crystal & symmetry & theory & result \\
\hline
Hg3Pd4Ta2 & C2/m & MS-B86bl & unit cell volume 304.5 Å³; number of atoms in the cell 18 \\
Cd5S2Se2Te & I-4m2 & HSE06 hybrid DFT & conventional cell volume 573.6 Å³; number of formula units Z 2; volume per atom 28.68 Å³ \\
Ba4Bi4CuIn & Cm & r2SCAN meta-GGA & unit cell volume 799.8 Å³; number of formula units Z 2 \\
silicon carbide & P-6m2 & DFT-LDA & cell volume 17.72 Å³; number of atoms in the cell 2 \\